Simulation summary

## ZrNi2Pd (space group P4/mmm)
r2SCAN meta-GGA results
imaginary part of the interband dielectric function at 0.5 eV: 7.4
imaginary part of the interband dielectric function at 0.75 eV: 13
imaginary part of the interband dielectric function at 1 eV: 16
imaginary part of the interband dielectric function at 1.25 eV: 21
imaginary part of the interband dielectric function at 1.5 eV: 39
imaginary part of the interband dielectric function at 2 eV: 52

## Fe6RhGe (space group P4/mmm)
r2SCAN meta-GGA results
ρ: 8.45 g/cm3
formation energy with respect to competing phases: 80 meV/atom
cohesive energy per atom: 4.73 eV per atom
D(EF): 0.58 per eV per atom

## Ti6CoNi5 (space group C2/m)
r2SCAN meta-GGA results
ρ: 6.62 g/cm3

## CaCuAuP (space group P4/nmm)
r2SCAN meta-GGA results
occupation n_3d per Cu atom: 9.7
Cu 3d-band center vs. EF (occupied states): -3.19 eV
occupation n_5d per Au atom: 9.8
Au 5d-band center vs. EF (occupied states): -4.27 eV
occupation n_3p per P atom: 4.5
P 3p-band center vs. EF (occupied states): -3.04 eV

## CaGa2Se4 (space group P-42m)
DFT-LDA results
C11: 51.71 GPa
C12: 48.41 GPa
C13: 25.92 GPa
C33: 52.45 GPa
C44: -4.83 GPa

## As2Se2S (space group P-1)
r2SCAN+rVV10 results
enthalpy of formation: -0.06 eV per atom

## InBr (space group Cmcm), on the r2SCAN+D4 structure
r2SCAN meta-GGA results
high-frequency dielectric constant: 7.19
experiment: electronic permittivity = 6.5

## FePt2 (space group I4/mmm)
r2SCAN meta-GGA results
density of states at the Fermi level: 0.57 per eV per atom

## AgFe(SeO4)2 (space group C2/m), (0 0 1)-oriented surface
r2SCAN+U results
surface energy: 0.32 J m⁻²

## La6GeP2Se3 (space group C2/m)
r2SCAN+rVV10 results
remark: metallic, and in good metals electrons carry most of the heat
B/G ratio: 1.73
longitudinal sound velocity: 4.70 km/s
transverse acoustic velocity: 2.68 km/s
average sound velocity: 2.98 km/s
characteristic Debye temperature Θ: 291 K
minimum lattice thermal conductivity: 0.60 W m-1 K-1

## As2O2Cl6 (space group P21/c)
r2SCAN+rVV10 results
F_vib(50 K): 47 meV/atom
F_vib(100 K): 42 meV/atom
F_vib(200 K): 24 meV/atom
F_vib(298 K): -4 meV/atom
F_vib(600 K): -128 meV/atom
F_vib(1000 K): -350 meV/atom

## MgHfWO6 (space group P42nm), at 300 K
r2SCAN meta-GGA results
κL along a: 6.3 W m-1 K-1
b-axis lattice thermal conductivity: 6.3 W m-1 K-1
κ_lat (c axis): 5.5 W m-1 K-1

## SrAgNiZn (space group R3m)
MACE-MPA-0 (machine-learned potential) results
enthalpy of formation: -0.12 eV per atom

## CaBiRuO6 (space group P-31c), at 600 K
r2SCAN meta-GGA results
cutoff frequency for 50% of the phonon heat transport in 100 nm grains: 64 cm-1
cutoff frequency for 90% of the phonon heat transport in 100 nm grains: 193 cm-1

## FeCo2NiN (space group P4/mmm)
r2SCAN meta-GGA results
nickel electric field gradient (Vzz): 1.91 ×10²¹ V/m²
EFG asymmetry (Ni): 0.00
magnitude of the Ni quadrupole coupling constant: 7.50 MHz
highest nuclear quadrupole resonance frequency of nickel: 3.75 MHz
nitrogen electric field gradient (Vzz): 0.46 ×10²¹ V/m²
EFG asymmetry (N): 0.00

## In5GaP4Bi2 (space group P3m1)
PET-MAD-S 1.6 (machine-learned potential) results
K0: 53 GPa

## F-43m InP(111)B on P63/mmc SrIn2P2(0001), fit 2
r2SCAN+rVV10 results
W_sep: 1.83 J m⁻²
smallest cross-interface atomic separation: 2.49 Å
potential step due to the interface dipole: 1.24 eV

## Mg5CdO6 (space group C2/m), native O interstitial
HSE06 hybrid DFT results
(0/1−) charge transition level above the VBM: 3.53 eV
(0/1−) charge transition level below the CBM: 1.02 eV
(1−/2−) charge transition level above the VBM: 3.70 eV
(1−/2−) charge transition level below the CBM: 0.85 eV

## InAl3Sb4 (space group P-43m), at 3 GPa
HSE06 hybrid DFT results
theoretical Eg (direct): 1.482 eV

## CsLi2(OH)3 (space group P21/m)
r2SCAN meta-GGA results
nearest-neighbour O–H distance: 0.96 Å
nearest-neighbour Li–O distance: 1.93 Å
nearest-neighbour Cs–O distance: 3.03 Å

## LiBeSb (space group P63mc)
r2SCAN meta-GGA results
Li-projected mean phonon frequency: 267 cm-1
Be-projected mean phonon frequency: 409 cm-1
Sb-projected mean phonon frequency: 122 cm-1

## K2NaI2Br (space group Immm)
TASK results
electron effective mass: 0.40 mₑ

## Cd2Zn3Se3Te2 (space group R3m)
TM results
remark: doubtful: it includes the strain energy of another functional's geometry
enthalpy of formation: -0.43 eV per atom

## CaCuAsF (space group P4/nmm)
PET-OMat-S (machine-learned potential) results
average volume per atom: 16.7 Å^3/atom

## Ba2CeBe2P4 (space group C2/m)
r2SCAN meta-GGA results
nearest-neighbour Be–P distance: 2.23 Å
nearest-neighbour Ce–P distance: 2.80 Å
nearest-neighbour Ba–P distance: 3.21 Å

## ScRh2Ge (space group Cmcm)
r2SCAN meta-GGA results
germanium electric field gradient (Vzz): 8.87 ×10²¹ V/m²
EFG asymmetry (Ge): 0.33
magnitude of the Ge quadrupole coupling constant: 42.0 MHz
highest nuclear quadrupole resonance frequency of germanium: 6.94 MHz

## Mg2HgZn2Se5 (space group I-4m2)
r2SCAN+rVV10 results
dν/dP of the highest-wavenumber mode: 6.5 cm-1/GPa
Gruneisen parameter of the highest phonon mode: 1.10
γ_min for phonon modes with ω ≥ 50 cm-1: -1.8
K: 58 GPa

## Sr(VO)2(PO4)2·4H2O (space group Cc)
HSE06 hybrid DFT results
max. abs. magnetic moment per V atom (within atomic spheres): 0.72 μ_B
max. abs. magnetic moment per O atom (within atomic spheres): 0.11 μ_B

## Fr2Cu2TiTe4 (space group C222)
r2SCAN+D3(BJ) results
average volume per atom: 32.9 Å^3/atom

## film of LiTa3O8(110) (C2/c) on GaAsO4(01-12) (P3121)
r2SCAN+rVV10 results
W_sep: 1.16 J m⁻²
smallest cross-interface atomic separation: 1.81 Å
potential step due to the interface dipole: 0.23 eV

## YMg4In2 (space group P42/mnm)
r2SCAN meta-GGA results
volume-normalised absorption cross-section of a small spherical particle in water over 400–700 nm: 13 μm²/μm³
volume-normalised absorption cross-section of a small spherical particle in water over 700–1350 nm: 4.6 μm²/μm³

## GdHfB4 (space group P6/mmm), (0001)-oriented surface
r2SCAN meta-GGA results
surface energy: 2.45 J m⁻²